First-principles data

Q: What does DFT-r2SCAN give for Pd12CuBi3 (P4/mmm)?
A: The closest Pd–Cu contact distance is 2.71 Å, the shortest Pd–Pd bond length is 2.71 Å and the closest Pd–Bi contact distance is 2.79 Å.

Task: estimate the DFT-r2SCAN result for Fe3Pt4Co (I4/mmm, #139) (remark: not the ground state).
Answer: calculated electronic band gap 0.00 eV

Q: What does r2SCAN+rVV10 give for Hf6O14 (P-1, #2)?
A: The maximum on-site magnetic moment is 0.58 μB and the Js is 0.00 T.

Task: estimate the DFT-r2SCAN result for GaNi4Sr2Ge3 (P-4m2, #115).
Answer: volume 17.3 Å3/atom

Task: estimate the DFT-r2SCAN result for dilute-limit Nb incorporation in ordered TiGe1.5Si0.5 (Pmma, #51) (remark: it replaces Ti).
Answer: solution energy at the solubility limit 0.43 eV and volume change 1.7 Å³ per solute atom

Task: estimate the DFT-r2SCAN result for IrP3O9 (Cc, #9).
Answer: bulk modulus K 66 GPa

Task: estimate the DFT-r2SCAN result for Hf4CN (I41md, #109).
Answer: mean Bader charge on hafnium atoms 1.12 e, mean Bader charge on carbon atoms -2.45 e and mean Bader charge on nitrogen atoms -2.04 e

Task: estimate the r2SCAN+rVV10 result for the Cu3NbS4(100)/hexagonal GaN(11-20) interface.
Answer: work of separation W_sep 0.905 J m⁻², shortest interatomic distance across the interface 1.89 Å and interface dipole barrier -0.468 eV